Computed values

Q: What does r2SCAN+rVV10 give for AuSbSe3 (C2/m)?
A: The bulk over shear modulus is 2.03, the longitudinal sound speed is 2.55 km/s, the transverse sound speed is 1.39 km/s, the mean sound speed is 1.55 km/s, the Debye temperature is 154 K and the minimum lattice thermal conductivity is 0.33 W/(m K).

Q: What does r2SCAN meta-GGA give for the (110) surface of Sr2YbReO6 (Fm-3m) (ending in 2 O over Sr2YbReO2)?
A: The moment within spheres of topmost atoms (Yb) is 0.45 μB and the moment within spheres of topmost atoms (Re) is 0.37 μB.

Q: What does r2SCAN with HSE06 band edges give for Al on Hf's site in Ca2HfO4 (Pbam)?
A: The transition level above valence band (0/-1) is 1.25 eV and the transition level below conduction band (0/-1) is 4.21 eV.

Task: estimate the r2SCAN meta-GGA result for Y₄RhIr₂ (R-3m).
Answer: unscreened plasma energy of free electrons 3.74 eV, least unscreened plasma energy over polarisations 3.66 eV, lowest plasmon 11.34 eV, plasmonic quality −ε1/ε2 at 633 nm 0.20, sunlight absorbed by an opaque piece 45 % and daylight through a 10 nm film 32 %

Q: What does HSE06 hybrid DFT give for CsGdCoO3 (Cmcm)?
A: The sizes of the largest moments within atomic spheres (Gd) is 6.87 μB, the sizes of the largest moments within atomic spheres (Co) is 2.43 μB and the sizes of the largest moments within atomic spheres (O) is 0.13 μB.

Q: What does r2SCAN meta-GGA give for Ti₃Nb₂Sn (Cmmm)?
A: The elastic constant (C44) is 60.4 GPa, the elastic constant (C55) is 80.9 GPa and the elastic constant (C66) is 53.5 GPa.

Q: What does r2SCAN meta-GGA give for Zr3RuO (Cmcm)?
A: The volume is 17 Å³ per atom.

Task: estimate the r2SCAN meta-GGA result for Ag4TeS (C2/c).
Answer: interband ε2 (3 eV) 6.6 and interband ε2 (5 eV) 8.6

Task: estimate the r2SCAN+rVV10 with HSE06 band edges result for the tetragonal Cu₂HgGeS₄ (110)/rhombohedral RbSmO₂ (10-14) heterointerface (remark: 4f levels left out).
Answer: valence offset (film less substrate) 0.91 eV and conduction offset (film less substrate) -2.89 eV

Task: estimate the DFT (PBEsol) result for Mo₆IrPt (Pm-3).
Answer: volume 15 Å³ per atom

Task: estimate the LAK result for La₂Pt₈NiPd (P-6m2) (remark: doubtful: it includes the strain energy of another functional's geometry).
Answer: formation energy -0.8 eV per atom

Q: What does r2SCAN meta-GGA give for Y₂IrPdGa₄ (Amm2)?
A: The absorption of a small sphere in water (400 to 700 nm) is 18 μm²/μm³ and the absorption of a small sphere in water (700 to 1350 nm) is 6.1 μm²/μm³.

Task: estimate the r2SCAN meta-GGA result for PbGe(BO₃)₂ (R-3).
Answer: hole mass (in the ab plane) 2.0 m_e and hole mass (along c) 1.8 m_e

Q: What does r2SCAN meta-GGA give for Ti₂TaPtC₂Bi (P2/m)?
A: The volume is 15 Å³ per atom.

Q: What does r2SCAN meta-GGA give for Cu₂Au₈Zn₃ (Cmmm)?
A: The colour CIELAB (L*) is 90, the colour CIELAB (a*) is 1, the colour CIELAB (b*) is 7 and the colour CIELAB (C*) is 7.

Q: What does r2SCAN meta-GGA give for La3Ru2In2 (Pnma)?
A: The states at the Fermi level per eV per atom of its element (La 5d) is 0.45, the states at the Fermi level per eV per atom of its element (La 4f) is 0.063, the states at the Fermi level per eV per atom of its element (Ru 4d) is 0.47, the states at the Fermi level per eV per atom of its element (In 5s) is 0.033 and the states at the Fermi level per eV per atom of its element (In 5p) is 0.40.

Task: estimate the r2SCAN meta-GGA result for the (11-20) surface of CdZnSeS (R3m).
Answer: surface energy 0.3 J/m²

Task: estimate the HSE06 hybrid DFT result for SrHfPb₂O₆ (F-43m) (constrained to the CaHfPb₂O₆ lattice).
Answer: onset of strong absorption (10 per μm) 5.012 eV, reflectance at 589 nm 13.46 %, refractive index at 589 nm 2.159, extinction coefficient at 589 nm 0.000, refractive index at 193 nm 2.103 and extinction coefficient at 193 nm 1.261

Q: What does r2SCAN+rVV10 with HSE06 band edges give for the cubic Mg₂Sn (111)/tetragonal Pr₂O₂Te (101) heterointerface (remark: 4f levels left out)?
A: The valence offset (film less substrate) is 1.92 eV and the conduction offset (film less substrate) is -0.29 eV.

Q: What does r2SCAN+rVV10 give for amorphous In₁₉Ge₁₃Sb₁₉Se₄₉ (at.%) (remark: a learned potential made the glass; its conductivities tend to be high)?
A: The Cahill-Pohl minimum thermal conductivity at 300 K is 0.32 W/(m K), the Cahill-Pohl minimum thermal conductivity at high temperature is 0.33 W/(m K), the longitudinal speed of sound is 2.63 km/s and the transverse speed of sound is 1.44 km/s.

Task: estimate the r2SCAN+rVV10 result for C₅H₃Br₂N (Pnma).
Answer: energy above hull 321 meV/atom, cohesive energy 4.78 eV/atom and density 2.57 g/cm³

Q: What does r2SCAN+rVV10 give for MnPS₄ (C2/m) (calculated at 300 K) (remark: metallic, and in good metals electrons carry most of the heat; the lattice part leaves out scattering by electrons, so may be too high)?
A: The lattice thermal conductivity within one 100 nm grain (a) is 4.8 W/(m K), the lattice thermal conductivity within one 100 nm grain (b) is 17 W/(m K) and the lattice thermal conductivity within one 100 nm grain (c) is 21 W/(m K).

Task: estimate the r2SCAN meta-GGA result for La8RuAu2 (C2/m).
Answer: bulk modulus 32 GPa

Task: estimate the r2SCAN + spin-orbit coupling result for InSbSe (Pm) (remark: The undoped crystal's own electrons and holes change the coefficient by 10 μV/K or more up to 10¹⁸ per cm³ at 900 K, and the second set's often at heavier doping and lower temperature too. Those values hang on the gap, and on giving electrons and holes the same relaxation time. r2SCAN usually makes a gap too narrow. HSE06 gives these bands a gap of 1.30 eV).
Answer: undoped conductivity over relaxation time (best conducting, 600 K) 0.00025 ×10¹⁸ per Ω m s, undoped conductivity over relaxation time (best conducting, 900 K) 0.013 ×10¹⁸ per Ω m s, undoped conductivity over relaxation time (second, 600 K) 0.00020 ×10¹⁸ per Ω m s, undoped conductivity over relaxation time (second, 900 K) 0.010 ×10¹⁸ per Ω m s, undoped conductivity over relaxation time (third, 600 K) 0.00011 ×10¹⁸ per Ω m s and undoped conductivity over relaxation time (third, 900 K) 0.0060 ×10¹⁸ per Ω m s

Q: What does r2SCAN meta-GGA give for YAg3Zn (P21/m)?
A: The plasma frequency is 3.36 eV, the rms Fermi velocity is 4.70 ×10⁵ m/s, the resistivity times mean free path is 22.5 ×10⁻¹⁶ Ω m², the lowest plasma frequency is 2.93 eV, the highest plasma frequency is 4.00 eV and the resistivity times mean free path along best axis is 16.9 ×10⁻¹⁶ Ω m².

Task: estimate the r2SCAN meta-GGA result for Ag₃Zn₂Ga (Cmcm).
Answer: states at the Fermi level per eV per atom of its element (Ag 4d) 0.043, states at the Fermi level per eV per atom of its element (Zn 3d) 0.007, states at the Fermi level per eV per atom of its element (Ga 4s) 0.11 and states at the Fermi level per eV per atom of its element (Ga 4p) 0.32

Task: estimate the r2SCAN meta-GGA result for CuAu₈In₂ (C2/m).
Answer: quadrupole coupling size (In) 73.6 MHz and highest NQR line (In) 11.5 MHz

Task: estimate the r2SCAN meta-GGA result for Rb₂ReF₇ (C2/c).
Answer: field gradient Vzz (Rb) 5.02 ×10²¹ V/m², field gradient's asymmetry (Rb) 0.60, quadrupole coupling size (Rb) 16.2 MHz, highest NQR line (Rb) 8.59 MHz, field gradient Vzz (Re) -22.8 ×10²¹ V/m² and field gradient's asymmetry (Re) 0.30

Q: What does r2SCAN meta-GGA give for Co₂HfGe (Cmcm)?
A: The energy above hull is 49 meV/atom, the cohesive energy is 5.35 eV/atom, the density is 10.8 g/cm³ and the formation energy with spin-orbit coupling is -0.425 eV/atom.

Task: estimate the HSE06 hybrid DFT result for IrP2 (P21/c).
Answer: computed band gap 1.2 eV
Experimentally, it has an optical gap of 1.0 eV (arsenopyrite, powder, 295 K, approximate, diffuse reflectance).

Task: estimate the r2SCAN+rVV10 result for Sr₂RhCu (R3m).
Answer: volume 31 Å³ per atom

Q: What does r2SCAN and r2SCAN+rVV10 give for CdZn₃Se₄ (Amm2) (remark: signs depend on the cell's orientation)?
A: The ions' part of the Pockels coefficient (r42) is -0.36 pm/V, the ions' part of the Pockels coefficient (r23) is -0.35 pm/V, the ions' part of the Pockels coefficient (r51) is 0.48 pm/V, the ions' part of the Pockels coefficient (r13) is 0.28 pm/V and the ions' part of the Pockels coefficient (r33) is 0.00 pm/V.